{"compound": "phenakite-type Li2SeO4", "method": "DFT-r2SCAN", "entropy of lattice vibrations at 50 K [J/(mol K)]": 9.8, "entropy of lattice vibrations at 100 K [J/(mol K)]": 32.2, "entropy of lattice vibrations at 200 K [J/(mol K)]": 79.8, "entropy of lattice vibrations at 298 K [J/(mol K)]": 123.2, "entropy of lattice vibrations at 600 K [J/(mol K)]": 221.9, "entropy of lattice vibrations at 1000 K [J/(mol K)]": 305.2}
{"compound": "Rb3KNa2Bi2", "space_group": "P3m1", "method": "r²SCAN+rVV10", "entropy of lattice vibrations at 50 K [J/(mol K)]": 98.4, "entropy of lattice vibrations at 100 K [J/(mol K)]": 207.2, "entropy of lattice vibrations at 200 K [J/(mol K)]": 336.0, "entropy of lattice vibrations at 298 K [J/(mol K)]": 414.4, "entropy of lattice vibrations at 600 K [J/(mol K)]": 552.8, "entropy of lattice vibrations at 1000 K [J/(mol K)]": 654.4}
{"compound": "NiCoSi2", "space_group": "P2_1/m", "system": "periodic 2/2 multilayer", "method": "PBEsol+DMFT", "γ [mJ/(mol K²)]": 7.916}
{"compound": "Pt5Fe3", "space_group": "Cmmm", "method": "DFT-r2SCAN", "energy above the hull (EAH) [meV atom⁻¹]": 1, "cohesive energy per atom [eV atom⁻¹]": 5.62, "DOS at the Fermi level [per eV per atom]": 0.42, "band value of the electronic specific heat coefficient [mJ/(mol K²)]": 7.92, "density ρ [g cm⁻³]": 16.57, "DFT+SOC formation energy [eV atom⁻¹]": -0.299}
{"compound": "In3CeNa4S8", "space_group": "R-3m", "method": "DFT-r2SCAN", "energy above the hull (EAH) [meV atom⁻¹]": 34, "cohesive energy per atom [eV atom⁻¹]": 3.76, "DOS at the Fermi level [per eV per atom]": 0.14, "band value of the electronic specific heat coefficient [mJ/(mol K²)]": 5.3, "density ρ [g cm⁻³]": 3.93}
{"compound": "AlGaYLa", "space_group": "Amm2", "method": "DFT-r2SCAN", "energy above the hull (EAH) [meV atom⁻¹]": 41, "cohesive energy per atom [eV atom⁻¹]": 4.20, "DOS at the Fermi level [per eV per atom]": 0.64, "band value of the electronic specific heat coefficient [mJ/(mol K²)]": 6.00, "density ρ [g cm⁻³]": 5.00}
{"compound": "Co6BGa2", "space_group": "P-62m", "method": "PBEsol+DMFT", "γ [mJ/(mol K²)]": 127.17}
{"compound": "SnInNi3S2", "space_group": "R-3m", "method": "DFT-r2SCAN", "energy above the hull (EAH) [meV atom⁻¹]": 26, "cohesive energy per atom [eV atom⁻¹]": 4.07, "DOS at the Fermi level [per eV per atom]": 0.61, "band value of the electronic specific heat coefficient [mJ/(mol K²)]": 10.08, "density ρ [g cm⁻³]": 6.93, "DFT+SOC formation energy [eV atom⁻¹]": -0.420}